PBEsol gives SnGeSi8C2 (space group Cm) a cell volume (24 atoms) of 422.4 Å³.
HSE06 gives Lu2C3N6 (space group R-3c) a cell volume (hexagonal axes, 66 atoms) of 1019 Å³.
PBEsol gives Cs2KRbCa4Bi4 (space group I4mm) a cell volume of 1016 Å³ and a number of atoms in the cell of 24.
r²SCAN+U+rVV10 predicts that Ag2MnTeO6 (space group Imma) has a cell volume of 496.4 Å³ and a number of atoms in the cell of 40.
PET-OMat-S (machine-learned potential) predicts that TiPdGe (space group F-43m) has a cell volume of 211.6 Å³ and a number of atoms in the cell of 12.
r2SCAN gives CsZnInBr2Cl4 (space group C2) a cell volume of 601.4 Å³ and a number of atoms in the cell of 18.
r²SCAN+U+rVV10 gives KCo2O3 (space group Cc) a cell volume (Z = 4) of 334.1 Å³ and a volume per atom of 13.92 Å³.
r²SCAN+rVV10 gives Be3SiAs2Te2 (space group I-42d) a cell volume of 2619 Å³ and a number of atoms in the cell of 128.
r²SCAN+rVV10 predicts that ThZr3Sb (thorium zirconium antimonide) (space group Cmcm) has a cell volume (40 atoms) of 1042 Å³.
GAM predicts that Co2TiAl intermetallic (space group P4/mmm) has a cell volume (4 atoms) of 49.68 Å³.
PET-OMAD-S (machine-learned potential) predicts that Ga5P3Se3 (space group Pmm2) has a cell volume (Z = 1) of 242.0 Å³.
r²SCAN+U predicts that Sr6CoRu2O12 (strontium cobalt ruthenium oxide) (space group C2/m) has a cell volume (Z = 2) of 578.8 Å³.
r2SCAN gives RbCuPdF5 (rubidium copper palladium fluoride) (space group Imma) a cell volume (32 atoms) of 496.6 Å³ and a volume per atom of 15.52 Å³.
MACE-MPA-0 (machine-learned potential) gives Cd4Hg2SeTe5 (space group P3m1) a cell volume (12 atoms) of 429.4 Å³.
LDA gives rhombohedral LAO (space group R-3c) a cell volume (hexagonal axes, Z = 6) of 316.5 Å³ and a volume per atom of 10.55 Å³.
GFN1-xTB (tight binding) gives boron phosphide (space group P-6m2) a cell volume (4 atoms) of 63.61 Å³.